{"formula": "trigonal In6P3BiSb2", "sg": "P3m1", "xc": "DFT (LDA)", "computed band gap [eV]": 0.00}
{"formula": "tetragonal Sc2MnPtC", "sg": "P4/mmm", "xc": "DFT-r2SCAN", "formation energy [eV/atom]": -0.79}
{"formula": "hexagonal La3Rh2NiSn3", "sg": "P-62m", "xc": "DFT-r2SCAN", "elastic constant C33 [GPa]": 156.2, "elastic constant C44 [GPa]": 48.21, "Poisson's ratio (Hill average)": 0.311, "longitudinal speed of sound in a polycrystal [km/s]": 4.222, "transverse speed of sound in a polycrystal [km/s]": 2.212, "elastic Debye temperature [K]": 260.4}
{"formula": "monoclinic gallium oxide", "case": "C_O–Li_Ga pair", "xc": "DFT-HSE06", "remark": "C_O–Li_Ga(+4) has rearranged away from the named sites", "binding energy (positive if they attract) (C_O(+4) + Li_Ga(0) → C_O–Li_Ga(+4)) [eV]": 7.10}